Simulation summary

Ag$_3$Sb (Pm$\bar{3}$m)
functional: LDA
conventional cell volume: 71.88 Å³
number of formula units Z: 1